Simulation summary

Q: What does PBEsol give for AlGaP₃Sc [C222, #21]?
A: The cell volume (24 atoms) is 528.2 Å³ and the volume per atom is 22.01 Å³.

Task: estimate the SevenNet-l3i5 (machine-learned potential) result for Co₃Ge₃PtSi [Pm, #6].
Answer: unit-cell volume 110.7 Å³ and number of atoms in the cell 8